Simulation summary

When Sr₂PdPtSb₂ in Pc, monoclinic (in the unit cell of Sr₂PdPtAs₂) is calculated with PBEsol, the computed band gap is 0.00 eV.

When PdIn2 in Fm-3m is calculated with Boltzmann equation in r2SCAN, the coherence fraction κC/(κP + κC) at 300 K from r2SCAN BTE calculations is 1.72 % and the mean fractional phonon linewidth at T = 300 K from r²SCAN Boltzmann transport calculations is 2.61 %.

When YAl₂GaN₄ in Pm, monoclinic is calculated with r2SCAN, the CBM effective mass is 0.27 m0.

When K2Ce2VS6 in C2/m is calculated with r2SCAN+rVV10 shifted to the HSE06 gap, the long-wavelength refractive index is 3.51, the ε∞ is 12.3, the refractive index at 589 nm is 2.92, the long-wavelength Δn is 1.691, the birefringence at a wavelength of 589 nm is 0.722 and the energy at which direct absorption first reaches 1 per micrometre is 0.30 eV.

We ran r2SCAN+rVV10 on SrCaAuBi in F4̄3m, cubic and found that its energy above the ground-state hull is 54 meV atom⁻¹, its energy of cohesion is 3.56 eV/atom, its crystallographic density Dx is 7.68 g/cm^3 and its SOC-corrected formation energy is -0.909 eV/atom.

When CaCrP2O7 in P-1 is calculated with HSE06, the size of the largest magnetic moment inside any chromium atomic sphere is 3.12 Bohr magnetons.

We ran r2SCAN with spin–orbit coupling on Ba3GaSb3 in Cmce and found that its r2SCAN Eg w/ SOC is 0.27 eV.

When SrNi₆Al₁₂ in R3̄m, rhombohedral is calculated with r2SCAN, the E_f is -0.46 eV/atom.

When Mg₁₁Rh₄In₉ in Cmmm, orthorhombic is calculated with r2SCAN, the E_f is -0.30 eV/atom.

We ran PBE0 on the C-Mo pair (CO–MoIn) in c-In₂O₃ (remark: C_O–Mo_In(+6) has rearranged away from the named sites; C_O–Mo_In(+6) may not be converged; the host may rearrange around C_O–Mo_In(+6); a level of C_O–Mo_In may be missing) and found that its transition level ε(+6/+3) measured from the VBM is 1.58 eV.

When KPdP in P2₁3, cubic is calculated with r2SCAN, the E_f is -0.57 eV/atom.

We ran r2SCAN+rVV10 with HSE06 band edges on Mg₂P₂Se₆ in R3̄, rhombohedral and found that its p-type Fermi-level pinning energy relative to the valence band maximum is 0.17 eV and its n-type doping limit (E_CBM − EF) is 0.89 eV.

We ran r2SCAN on Ba₃Ca₅ in R3̄m, rhombohedral and found that its electronic DOS at the Fermi energy is 0.84 per eV per atom.

When holes in La₃Ga₅SiO₁₄ in P3, trigonal is calculated with r2SCAN with spin–orbit coupling (remark: The holes are so heavy that they may hop rather than move in bands, which the calculation assumes), the Seebeck coefficient at 600 K and a carrier concentration of 1e+18 cm⁻³ is 817 μV K⁻¹, the Seebeck coefficient at 600 K and a carrier concentration of 1e+19 cm⁻³ is 618 μV K⁻¹, the Seebeck coefficient at 600 K and a carrier concentration of 1e+20 cm⁻³ is 420 μV K⁻¹ and the Seebeck coefficient at 600 K and a carrier concentration of 1e+21 cm⁻³ is 221 μV K⁻¹.

We ran r2SCAN on Y₃Mg₃PdPt₂ in P6̄2m, hexagonal and found that its principal EFG component Vzz at the Y site is 3.68 ×10²¹ V/m², its EFG asymmetry (Y) is 0.15, its principal EFG component Vzz at the Mg site is -0.41 ×10²¹ V/m², its EFG asymmetry (Mg) is 0.83, its modulus of the magnesium nuclear quadrupole coupling e²Qq/h is 1.95 MHz and its max. NQR freq. (Mg) is 0.531 MHz.

When B2 TiRu is calculated with r2SCAN, the K0 is 231 GPa.